## HfAgIn2 [P4/mmm, no. 123]
r²SCAN results
ε1 at 633 nm: 3.9
Im(ε) at 633 nm: 30